## Nb3Mo2Cu (P4/mmm)
GGA-PBEsol results
bulk modulus: 210 GPa

## DyNiGa4 (Cmcm)
r²SCAN results
bulk modulus: 100 GPa

## intermetallic NiAg2Cu2Al5 (Cm)
PET-OMat-S (machine-learned potential) results
bulk modulus: 102 GPa

## CaAl2B28 (calcium aluminum boride) (P1)
r²SCAN results
bulk modulus: 193 GPa

## intermetallic La8RhAg2 (C2/m)
r²SCAN results
bulk modulus: 35 GPa

## C7H6N4Se3 (P-1)
rVV10 results
bulk modulus: 12 GPa

## Ti2Ni4ZnAl (P-3m1), on the lattice of Hf2Ni4ZnAl
SevenNet-0 (machine-learned potential) results
bulk modulus: 109 GPa

## KH2PO2 (potassium phosphinate) (C2/c)
r²SCAN+rVV10 results
bulk modulus: 22 GPa

## LaPtO3 (lanthanum platinum oxide) (Pbcm)
r²SCAN results
bulk modulus: 117 GPa

## BeHfTe (beryllium hafnium telluride) (P4/nmm)
r²SCAN results
bulk modulus: 37 GPa

## Lu4SnN3 (lutetium tin nitride) (P6_3/mmc)
r²SCAN results
bulk modulus: 140 GPa

## Ti4GaP (P4/mcc)
r²SCAN results
bulk modulus: 143 GPa